DFT results

eta-AuSn4 [Ccce], uniaxially strained by +3% along [100] by PBEsol (remark: doubtful) → strain energy E_s 3.899 meV per atom
NaPmMgBr6 [P-31c] by HSE06 (remark: 4f levels left out) → calculated band gap 5.10 eV
tetragonal YScZnAg [P4mm] by r²SCAN (remark: doubtful) → bulk resistivity at room temperature 40.9 μΩ-cm
orthorhombic GdAlO3, Al 2p level, reference: aluminium, in space group 225 by r²SCAN → E_B measured from E_VBM 71.61 eV, core-electron binding energy shift (ΔCEBE) -1.09 eV, initial-state contribution to the core-level shift -3.21 eV, screening contribution to ΔE_B 2.12 eV
ilmenite-type LiAsO3, n-type carriers by HSE06 with spin–orbit coupling → peak τ-scaled power factor σS²/τ at 300 K 3.1 ×10¹⁰ W/(m K² s), peak τ-scaled power factor σS²/τ at 600 K 8.4 ×10¹⁰ W/(m K² s), peak τ-scaled power factor σS²/τ at 900 K 15 ×10¹⁰ W/(m K² s)
monoclinic MgNiP2O7 [Cc] by r2SCAN+U → B_0 117 GPa
orthorhombic BaMgAuAl2 [Imm2] by r²SCAN → R(450 nm) 57 %, R(550 nm) 61 %, R(633 nm) 59 %, R(650 nm) 58 %
rhombohedral BS, vacant S site by r2SCAN+rVV10 with HSE06 band edges → (+/0) charge transition level above the VBM 0.37 eV, (+/0) charge transition level below the CBM 2.59 eV, (0/2-) charge transition level above the VBM 1.30 eV, (0/2-) charge transition level below the CBM 1.65 eV
tetragonal ScNi2Si3 [I4/mmm] by the RPA on the bulk modulus (on r2SCAN's orbitals) → RPA bulk modulus 143.8 GPa
monoclinic Rb3Fe(PO4)2 [C2/m] by r2SCAN+U → atomic volume 14.6 Å3/atom
cubic Ta6InSn [Pm-3], gap: HSE06 by an index that was given by hand (remark: with an index that was given by hand) → mask's best-focus shift between two pitches 17.2 nm, thickness for OD 3 at 193 nm 53 nm, contrast of the reticle's dense line/space pattern 93.1 %, thin-film refractive index (n) at λ = 193 nm 0.60, film k at 193 nm 2.19
orthorhombic ReFe [Pmma] by PET-OMat-S (machine-learned potential) → heat of formation -0.02 eV atom⁻¹
monoclinic ordered CuGaTe0.5S1.5 [C2], substitutional Mg on the Ga site by HSE06 → (0/-) charge transition level above the VBM 0.05 eV, (0/-) charge transition level below the CBM 1.72 eV
orthorhombic BaSm2PdO5 [Pnma] by r²SCAN → heat of formation -2.88 eV atom⁻¹
orthorhombic CaY4Sb5 [Immm] by r2SCAN+rVV10 → unscreened Drude ħω_p 2.56 eV, lowest unscreened intraband plasma energy over electric-field directions 2.04 eV, lowest plasmon energy 14.71 eV, solar absorptance of an opaque sample 62 %, VLT (10 nm film) 48 %, hyperbolic window width 0.00 eV
Pb2PaBr8 [C2/m] by r2SCAN+rVV10 shifted to the HSE06 gap → threshold energy for direct absorption of 1 per micrometer 4.16 eV, calculated absorption onset relative to the band gap 1.17 eV, threshold energy for direct absorption of 10 per micrometer 5.50 eV, direct-transition absorption coefficient α(589 nm) 0.00 per μm, ideal PCE at 0.5 μm absorber thickness (direct transitions only) 0.5 %
hexagonal BiSF [P6_3/mmc] by r2SCAN shifted to the HSE06 gap → ordinary refractive index at 589 nm 3.00, refractive index along the c axis at 589 nm 3.58
hexagonal CrSeS [P-6m2] by HSE06 → calculated band gap 0.22 eV
monoclinic Ba2PtGaN [P2_1/m] by r2SCAN+rVV10 → Re ε_r at 633 nm wavelength 10, optical dielectric constant (imaginary part, 633 nm) 5.0
triclinic V9S8 [P1] by r2SCAN+U and HSE06 → high-frequency dielectric constant ε_∞ 13.9, ionic dielectric constant 6.23, optical index n 3.73, refractive index anisotropy (Δn) 1.723, sub-bandgap reflectance 0.333, optical polarizability 58.1 Å³ per formula unit
Ir(111) coating on Pd2Si(11−21) by r2SCAN+rVV10 → ideal work of separation 4.15 J m⁻², W_adh (upper limit 2 × metal surface energy) 4.15 J m⁻², contact angle 65 deg, equilibrium interfacial distance d_0 1.86 angstrom
triclinic Sr2ScWO6 [P-1] by r2SCAN+U shifted to the HSE06 gap → calculated absorption onset relative to the band gap 1.50 eV, threshold energy for direct absorption of 10 per micrometer 2.69 eV, direct-transition absorption coefficient α(589 nm) 0.33 per μm, ideal PCE at 0.5 μm absorber thickness (direct transitions only) 9.0 %
ThNi2(10-11) on top of Sr3P4(010) by r2SCAN+rVV10 (remark: this method failed a lab check: work of separation) → ideal work of separation 1.60 J m⁻²
monoclinic RbNbOBr4 [C2] by r2SCAN+rVV10 (remark: without LO-TO splitting) → top zone-centre optical mode 735 cm⁻¹
AlB3N4 [R3m], As substituting for N (site 2 of 4), 25% As by HSE06 → calculated occupied-unoccupied gap 0.000 eV
monoclinic C3HF6KO4S2 [C2/c] by r2SCAN+rVV10 → average Bader charge of K 0.91 e, average Bader charge of H 0.17 e, average Bader charge of C 1.03 e, average Bader charge of O -1.39 e, average Bader charge of S 2.69 e, average Bader charge of F -0.67 e
tetragonal Ca2P [I4/mmm] by r2SCAN+rVV10 → position of the reflectivity dip 580 nm, dip reflectance 22 %
monoclinic NbVAl2Si2 [C2] by r²SCAN → B_0 144 GPa
MnHfBr6 [R-3] by HSE06 (remark: doubtful) → m_h* (harmonic average over directions) 2.049 m_0
Cs2Ti(IO3)6 [R-3] by r2SCAN with spin–orbit coupling → spin-orbit-induced spin splitting in the valence band 0.00 meV, valence-band spin-splitting constant 0.00 eV Å, spin-orbit-induced spin splitting in the conduction band 0.00 meV, conduction band spin splitting parameter α_c 0.00 eV Å
Ba2UNiO6 [Fm-3m] by PBEsol+U → largest on-site spin moment 1.654 Bohr magnetons
rhombohedral Hf2CS2 [R-3m] by HSE06+D3 → magnetization M 0.00 μB/atom